r2SCAN+rVV10 gives Ba2Cd (I4/mmm) a barrier to sliding of 7.40 meV/Å² and a barrier to sliding, at the harder gap if there are two of 7.40 meV/Å².

r2SCAN predicts that Mg<sub>4</sub>P<sub>6</sub>N<sub>12</sub>Se (I-43m, #217) has an isochoric specific heat at 298 K of 0.632 J/(g K).

PBEsol predicts that CuNi₂AuN (P4/mmm) (remark: without LO-TO splitting) has a highest zone-center phonon frequency of 576 cm⁻¹.

r2SCAN+U gives Ra<sub>2</sub>FeTaO<sub>6</sub> (Fm-3m, #225) a formation energy of -2.89 eV per atom.

r2SCAN+rVV10 predicts that Bi<sub>3</sub>Te<sub>4</sub> (Cmmm, #65) has a band centre from the Fermi level (filled shells, Te 5p) of -2.92 eV.

HSE06 gives a vacancy on the silicon sublattice in CaZrSi<sub>2</sub>O<sub>7</sub> (C2, #5) (remark: further charges may be stable) a transition level above valence band (-2/-4) of 3.40 eV and a transition level below conduction band (-2/-4) of 3.19 eV.

r2SCAN predicts that the (101) YPd<sub>2</sub>Ge<sub>2</sub> surface (I4/mmm, #139) (outermost layer half a layer of Y, subsurface Pd) has a work function of 3.64 eV.

r2SCAN predicts that the (310) surface of Sc6As2S (C2/m) (remark: on (310), next to Sc) has a barrier to splitting adsorbed H2 in r2SCAN of 0.20 eV, an energy of H2's fragments side by side in r2SCAN of -1.62 eV and a transition-state energy for splitting H2 in r2SCAN of -0.01 eV.

r2SCAN+SOC gives SrCuAs (P6<sub>3</sub>/mmc, #194) (remark: The undoped crystal's own electrons and holes change the coefficient by 10 μV/K or more up to 10¹⁹ per cm³ at 300 K, up to 10¹⁹ at 600 K and up to 10²⁰ at 900 K, and the second set's often at heavier doping and lower temperature too. Those values hang on the gap, and on giving electrons and holes the same relaxation time. r2SCAN usually makes a gap too narrow. HSE06 gives these bands a gap of 0.49 eV) a undoped Seebeck coefficient with scattering by density of states (300 K) of 128 μV/K, a undoped Seebeck coefficient with scattering by density of states (600 K) of 116 μV/K and a undoped Seebeck coefficient with scattering by density of states (900 K) of 106 μV/K.

r2SCAN+U predicts that Fe<sub>3</sub>O<sub>2</sub>F<sub>4</sub> (Cmmm, #65) has a magnetisation of 0.12 T.

HSE06+SOC gives electrons in BaYZn3GaO7 (P63mc) a Seebeck coefficient at 600 K (doping 1e+18 per cm³) of -446 μV/K, a Seebeck coefficient at 600 K (doping 1e+19 per cm³) of -252 μV/K and a Seebeck coefficient at 600 K (doping 1e+20 per cm³) of -92 μV/K.

PET-OMat-S (machine-learned potential) predicts that Ag2SiTe3 (Imm2) has a lowest optical phonon at the zone centre (negative if imaginary) of 28.53 cm⁻¹.